## HfZr₂Se₆ (space group No. 162)
r²SCAN+rVV10 results
mean Bader basin volume (Hf): 13.1 Å³
mean Bader basin volume (Zr): 13.2 Å³
mean Bader basin volume (Se): 31.6 Å³

## Cd₄HgS₄Te (space group No. 119)
PET-MAD-S 1.6 (machine-learned potential) results
shear modulus (Hill average): 15.29 GPa
Young's modulus (Hill average): 41.87 GPa
elastic constant C11: 81.41 GPa
elastic constant C12: 32.96 GPa
elastic constant C13: 47.31 GPa
elastic constant C33: 62.04 GPa

## HfTi₄Rh₅ (space group No. 123)
DFT (r2SCAN) results
field gradient Vzz (Hf): -14.2 ×10²¹ V/m²
field gradient's asymmetry (Hf): 0.00
quadrupole coupling size (Hf): 1158 MHz
highest NQR line (Hf): 248 MHz

## Au₂CuSn (space group No. 160)
SevenNet-0 (machine-learned potential) results
lowest optical phonon at the zone centre (negative if imaginary): 59.28 cm⁻¹

## BaSrCrO₄ (space group No. 11)
r²SCAN+U results
quadrupole coupling size (Sr): 46.3 MHz
highest NQR line (Sr): 7.59 MHz
field gradient Vzz (Cr): -1.67 ×10²¹ V/m²
field gradient's asymmetry (Cr): 0.61
quadrupole coupling size (Cr): 6.05 MHz
highest NQR line (Cr): 3.21 MHz

## Na₃Mn₂BiO₆ (space group No. 5), +2.25% equibiaxial strain in (001)
DD-r²SCANH results
calculated band gap: 2.55 eV

## WRu2 (space group I41/amd)
r²SCAN+rVV10 results
shear modulus: 138 GPa
Young's modulus: 365 GPa

## Sc₂S₃ (space group No. 2), vacant S site (Va_{S}), 2i site at (0.35, 0.22, 0.38), under the growth conditions most favorable for the defect
r²SCAN with HSE06 band edges results
remark: further charges may be stable
formation energy with Fermi level at valence band top (charge +2): -1.12 eV
formation energy with Fermi level at valence band top (charge +1): 0.95 eV
formation energy with Fermi level at valence band top (charge 0): 3.15 eV